formula; symmetry; case; experimental value; functional; remark; result
monoclinic La4Rh2Sn; Cc; -; -; r2SCAN; -; "average Bader volume per La atom 25.1 Å3; average Bader volume per Rh atom 30.9 Å3; average Bader volume per Sn atom 36.9 Å3"
GeIrSe; P21/c; -; -; r2SCAN; -; "m*_DOS (electrons) 1.8 m₀; effective density of states in the conduction band at 300 K 6.2e+19 cm⁻³; splitting between the lowest and second-lowest conduction bands 0.00 eV; mh 0.43 m₀; hole DOS effective mass 0.50 m₀; effective density of states at the valence band edge at 300 K 8.8e+18 cm⁻³"
monoclinic YCu2O4; C2/c; -; -; HSE06; -; calculated smallest direct gap 1.88 eV
C10H5IO3; P-1; -; -; r2SCAN+rVV10; -; "m*_DOS (electrons) 13 m₀; effective density of states in the conduction band at 300 K 1.2e+21 cm⁻³; splitting between the lowest and second-lowest conduction bands 0.00 eV; mh 3.6 m₀; hole DOS effective mass 6.6 m₀; effective density of states at the valence band edge at 300 K 4.3e+20 cm⁻³"
Mg2GeO4; Fd-3m; interstitial Mg; -; r2SCAN with HSE06 band edges; further charges may be stable; "zero-phonon line for hole capture in charge state 0 3.71 eV; Franck–Condon shift for hole capture at charge 0 1.30 eV; mean phonon energy ħω for hole capture at q = 0 61 meV; lower-bound estimate of the Huang–Rhys parameter S for hole trapping in charge state 0 21.4; classical activation energy for non-radiative capture of a hole by the defect with charge 0 1.12 eV; emission peak energy for radiative hole capture in charge state 0 2.41 eV"
trigonal ScTiPbN; P-3m1; -; -; PBEsol+DMFT; -; "max. long-lived d moment (PM state) 0.145 Bohr magnetons; highest instantaneous on-site magnetic moment of the d electrons 1.572 Bohr magnetons; quasiparticle mass enhancement factor m*/mb 1.135"
amorphous Zr-Al-O-N (cation ratio Zr:Al = 54:46, N/(N+O) = 0.31); -; -; -; r2SCAN; a learned potential made the glass; static dielectric constant ε0 20.717
tetragonal ZrMn2FeIr4Ga2; P4/mmm; -; -; r2SCAN; -; incompressibility 195 GPa
Ca5Cr3O12; Pnma; -; -; r2SCAN+U; -; "Ca 3d PDOS at EF (states/eV/Ca atom) 0.031; Cr 3d PDOS at EF (states/eV/Cr atom) 0.93; O 2p PDOS at EF (states/eV/O atom) 0.18"
monoclinic copper germanium sulfide; -; -; formation enthalpy = -226 kJ/mol (298 K, EMF); AM05; doubtful: it includes the strain energy of another functional's geometry; enthalpy of formation -0.29 eV/atom
hexagonal NaBeAs; P-6m2; -; -; HSE06; -; lowest Γ-point phonon frequency excluding acoustic modes (imaginary reported as negative) 122.7 1/cm
AcAlNpO6; P312; -; -; r2SCAN; -; conduction-band effective mass 11.00 m₀
orthorhombic CsMg2Zn2As3; Pmmm; -; -; PET-OMAD-S+D3(BJ) (machine-learned potential); -; incompressibility 38 GPa
rhombohedral TlBiTe2 (thallium bismuth telluride); R-3m; Bi(Tl); -; HSE06; further charges may be stable; "E(2+/+) - E_VBM 0.67 eV; E_CBM - E(2+/+) 0.00 eV; E(+/0) - E_VBM 0.67 eV; E_CBM - E(+/0) 0.00 eV"
orthorhombic CsPdPu2S4; Cmcm; -; -; r2SCAN; -; "average Bader volume per Cs atom 33.5 Å3; average Bader volume per Pd atom 19.4 Å3; average Bader volume per Pu atom 20.7 Å3; average Bader volume per S atom 27.6 Å3"
rhombohedral LiCa3RuO6; R-3c; -; -; r2SCAN; -; "largest local spin moment inside an integration sphere 1.54 Bohr magnetons; mean spin-splitting energy over the uppermost 1 eV of the occupied bands 0.012 eV; average spin splitting within 1 eV above the conduction band minimum 0.008 eV; energy difference E_non-AM − EAM between the most stable non-altermagnetic and altermagnetic orders 13 meV per magnetic atom"